Simulation summary

- cubic CuMn₂S₄ (Fd-3m, cubic): r2SCAN electrons per atom (filled shells, Cu 3d) 9.6, band centre from the Fermi level (filled shells, Cu 3d) -2.65 eV, electrons per atom (filled shells, Mn 3d) 5.2, band centre from the Fermi level (filled shells, Mn 3d) -3.82 eV, electrons per atom (filled shells, S 3p) 4.8, band centre from the Fermi level (filled shells, S 3p) -3.93 eV
- tetragonal RhTa₅ (P4/mmm, tetragonal): r2SCAN volume 17 Å³ per atom
- orthorhombic Ba₂Nb₂O₇ (Cmc2₁, orthorhombic), Zr_{Nb} (6-fold site), 1 in 8: HISS computed gap between filled and empty levels 2.709 eV, net spin moment of the cell 1 μB, largest spin moment on one atom 0.581 μB
- cubic AlIrMnNi (F-43m, cubic): r2SCAN unscreened plasma energy of free electrons 5.10 eV, lowest plasmon 19.39 eV, plasmonic quality −ε1/ε2 at 633 nm 0.09, sunlight absorbed by an opaque piece 45 %, daylight through a 10 nm film 28 %, mean interband ε2 from 800 to 2500 nm 22
- tetragonal Al₂FeIr₂PdTi₂ (P-4m2, tetragonal), -1% biaxial strain in the (001) plane: LAK density of states within about 0.2 eV of the Fermi level 0.394 states/eV per atom, spin polarisation near the Fermi level 24.12 %, largest spin moment on one atom 1.908 μB
- tetragonal CuPd₆Sn₂ (P4₂/mnm, tetragonal): r2SCAN interband ε2 (3 eV) 8.4, interband ε2 (5 eV) 6.0
- tetragonal HgKO₂Rb (I4mm, tetragonal): r2SCAN electron density of states mass 3.2 m_e, effective density of conduction states at 300 K 1.5e+20 per cm³, distance to the next conduction band 1.72 eV, hole mass 3.8 m_e, hole density of states mass 7.0 m_e, effective density of valence states at 300 K 4.6e+20 per cm³
- monoclinic OScZn (P2₁/c, monoclinic): r2SCAN density 5.01 g/cm³, energy above competing phases 78 meV/atom, cohesive energy 5.01 eV/atom, states at Fermi level 0.28 per eV per atom
- D022 niobium trialuminide, hole carriers: r2SCAN+SOC (remark: The undoped crystal's own electrons and holes change the coefficient by 10 μV/K or more up to 10²¹ per cm³ at 300 K, up to 10²¹ at 600 K and up to 10²¹ at 900 K, and the second set's often at heavier doping and lower temperature too. Those values hang on the overlap, and on giving electrons and holes the same relaxation time. HSE06 gives these bands no gap) highest power factor over relaxation time (300 K) 7.1 ×10¹⁰ W/(m K² s), highest power factor over relaxation time (600 K) 13 ×10¹⁰ W/(m K² s), highest power factor over relaxation time (900 K) 20 ×10¹⁰ W/(m K² s)
- trigonal MnO₆PuSr (P-31c, trigonal): r2SCAN+U volume 14 Å³ per atom
- trigonal F₆KNaTh (P-3, trigonal): r2SCAN shifted to the HSE06 gap refractive index at long wavelengths 1.48, electronic permittivity 2.18, refractive index at 589 nm 1.48, birefringence at long wavelengths 0.010, birefringence at 589 nm 0.011, Abbe number 98
- orthorhombic Ba₄BiOSb (Cmcm, orthorhombic): r2SCAN+rVV10 distance to the next valence band 0.00 eV
- tetragonal Al₄As₂PSb (P-4m2, tetragonal): PBEsol shear modulus (Hill average) 37.06 GPa, Young's modulus (Hill average) 94.50 GPa, elastic constant C11 128.1 GPa, elastic constant C12 30.21 GPa, elastic constant C13 53.11 GPa
- trigonal Ga₂Mg₂S₄Se (P-3m1, trigonal), N_{S}, site 2d at 1/3 2/3 0.4, in the growth that favours it most: r2SCAN+rVV10 with HSE06 band edges formation energy with Fermi level at valence band top (charge 0) 2.05 eV, formation energy with Fermi level at valence band top (charge -1) 2.21 eV
- monoclinic KTe₃TlZr (P2₁/m, monoclinic): r2SCAN+rVV10 field gradient Vzz (K) 0.91 ×10²¹ V/m², field gradient's asymmetry (K) 0.53, quadrupole coupling size (K) 1.33 MHz, highest NQR line (K) 0.696 MHz, field gradient Vzz (Tl) -6.15 ×10²¹ V/m², field gradient's asymmetry (Tl) 0.33
- alpha-BaO₈P₂Sn, Hᵢ: r2SCAN with HSE06 band edges transition level above valence band (+1/-1) 4.54 eV, transition level below conduction band (+1/-1) 1.40 eV